cubic Zn$_{3}$BeTe$_{4}$ (P$\bar{4}$3m, No. 215)
functional: r2SCAN+rVV10
remark: without LO-TO splitting
top optical phonon: 420 cm-1

monoclinic ordered Cd$_{0.4}$Hg$_{0.6}$S$_{0.2}$Te$_{0.8}$ (Cm, No. 8), -2.4% uniaxial deformation along [010]
functional: Stillinger-Weber (force field)
remark: without LO-TO splitting
top optical phonon: 332 cm-1

tetragonal Ca$_{3}$AsFBr$_{2}$ (P4/mmm, No. 123)
functional: PBEsol
remark: without LO-TO splitting
top optical phonon: 267 cm-1

monoclinic Ag$_{2}$SiS$_{3}$ (Cc, No. 9), under uniaxial strain of -3% in the [010] direction, other dimensions fixed
functional: PBEsol
remark: without LO-TO splitting
top optical phonon: 577 cm-1